Simulation summary

Im-3m Ta(100) on I41/a CaWO4(001) | r²SCAN+rVV10 (remark: this method failed a lab check: work of separation) | work of separation: 2.19 J/m²
a-Sn0.6Zn0.4O1.6–Si interface | dielectric-dependent PBE0 (remark: a learned potential made the glass; this method failed its lab check) | computed insulator gap: 2.995 eV
corundum (Al2O3), complex of a hydrogen interstitial defect and a nitrogen-on-oxygen substitution | PBE0 (remark: N_O–H_i(+4) may not be converged; the host may rearrange around N_O–H_i(+4)) | transition level above valence band (+4/+2): 1.01 eV
γ′-Fe3PdN | r²SCAN | computed band gap: 0.0 eV
Sr(OH)2 [Pnma, no. 62], p-type transport | HSE06 + spin-orbit coupling | Seebeck coefficient at 600 K (doping 1e+18 per cm³): 793 μV/K | Seebeck coefficient at 600 K (doping 1e+19 per cm³): 595 μV/K | Seebeck coefficient at 600 K (doping 1e+20 per cm³): 397 μV/K | Seebeck coefficient at 600 K (doping 1e+21 per cm³): 204 μV/K
Rh2PtCu intermetallic [I-4m2, no. 119] | r²SCAN | plasma frequency: 4.90 eV | rms Fermi velocity: 4.23 ×10⁵ m/s | resistivity times mean free path: 10.3 ×10⁻¹⁶ Ω m² | lowest plasma frequency: 3.30 eV | highest plasma frequency: 5.53 eV | resistivity times mean free path along best axis: 8.82 ×10⁻¹⁶ Ω m²
La2AgO4 [I4/mmm] | r²SCAN | electrons per atom (filled shells, O 2p): 4.8 | band centre from the Fermi level (filled shells, O 2p): -2.47 eV
ordered CdTe0.25Se0.75 [P-43m, no. 215], neutral tellurium vacancy, Te-rich growth conditions | r²SCAN+rVV10 | formation energy: 2.6 eV
MnSn2Cl6 [P42/mnm] | r²SCAN+U+rVV10 | hole mass (in the ab plane): 3.3 m_e | hole mass (along c): 1.0 m_e
Y3Fe2Sn4 intermetallic [P-1, no. 2], 119Sn Mössbauer resonance | r²SCAN | mean isomer shift against CaSnO3 or SnO2: 1.85 mm/s
(NH4)2SrFe(CN)6·2H2O [C2/c, no. 15] | r²SCAN+rVV10 | nearest neighbours (O–H): 0.97 Å | nearest neighbours (N–H): 1.03 Å | nearest neighbours (C–N): 1.17 Å | nearest neighbours (Fe–C): 1.87 Å | nearest neighbours (Sr–O): 2.62 Å
NaGdCl4 (sodium gadolinium chloride) [P-1, no. 2] | r²SCAN+rVV10 | energy above hull: 8 meV/atom | cohesive energy: 4.28 eV/atom | density: 3.59 g/cm³
HfNi7P2 (hafnium nickel phosphide) [I4/mmm, no. 139] | r²SCAN | absorption of a small sphere in water (400 to 700 nm): 14 μm²/μm³ | absorption of a small sphere in water (700 to 1350 nm): 4.1 μm²/μm³
ScPaGe2O8 [I-4m2, no. 119] | r²SCAN shifted to the HSE06 gap + spin-orbit coupling | onset of direct absorption at 1 per μm: 4.83 eV | computed onset above band gap: 0.09 eV | onset of direct absorption at 10 per μm: 5.07 eV | direct absorption at 589 nm: 0.00 per μm | efficiency of an ideal solar cell 0.5 μm thick by direct absorption: 0.0 %
CsBF4 [Pnma] | SevenNet-0 (machine-learned potential) | formation energy: -3.0 eV/atom; vs lab value: formation enthalpy = -1887.8 kJ/mol, or -3.261 eV/atom (298 K)
La2Ru2Zn15 intermetallic [R-3m, no. 166] | r²SCAN | nearest neighbours (Zn–Zn): 2.54 Å | nearest neighbours (Ru–Ru): 2.58 Å | nearest neighbours (La–Ru): 3.08 Å